Computed values

| formula | symmetry | theory | result |
|---|---|---|---|
| RuFe2Pt | #123 | DFT-PBEsol | unit cell volume (Z = 1) 51.37 Å³ |
| Cu2InTeS2 | #9 | DFT-r2SCAN | cell volume V 537.6 Å³; number of atoms in the cell 24; volume per atom 22.40 Å³ |
| HgCdTa2O7 | #74 | DFT-HSE06 | unit cell volume 567.6 Å³; number of atoms in the cell 44; volume per atom 12.90 Å³ |
| Na4GaBr5 | #87 | DFT-PBEsol | unit-cell volume (Z = 2) 535.5 Å³ |
| PbSi5C3Ge3 | #8 | SevenNet-0 (machine-learned potential) | cell volume (Z = 2) 388.7 Å³ |
| Li3VS4 | P-43m | DFT (LDA) | cell volume V 189.9 Å³; number of formula units Z 1; volume per atom 23.73 Å³ |
| PbAc2I2 | #164 | rev-vdW-DF2 | conventional cell volume (5 atoms) 220.2 Å³ |
| WTi2VO8 | #10 | DFT-r2SCAN | cell volume V 127.9 Å³; number of atoms in the cell 12 |
| Mg2TiGeO6 | #146 | DFT (LDA) | conventional cell volume (hexagonal axes) 291.5 Å³; number of atoms in the cell 30 |
| Rb2PaSi3O9 | P63/m | DFT-r2SCAN | volume of the unit cell 483.9 Å³; number of formula units Z 2 |
| LaSc2Ag | #99 | DFT-r2SCAN | cell volume (4 atoms) 103.5 Å³ |
| Ta3Mo4 | #107 | PET-OMat-S (machine-learned potential) | volume of the conventional unit cell (14 atoms) 234.1 Å³ |
| LaCo2Ge2 | #139 | vdW-DF-C09 | cell volume V (Z = 2) 167.3 Å³; volume per atom 16.73 Å³ |
| PbSc2B2O7 | #155 | DFT-r2SCAN | volume of the unit cell (hexagonal axes) 606.0 Å³; number of formula units Z 3; volume per atom 16.83 Å³ |
| Ba2Au6SiBi | #166 | DFT-r2SCAN | unit cell volume (hexagonal axes, Z = 6) 1531 Å³ |
| ScMnFeB2 | I-4m2 | DFT-r2SCAN | unit cell volume (10 atoms) 106.3 Å³ |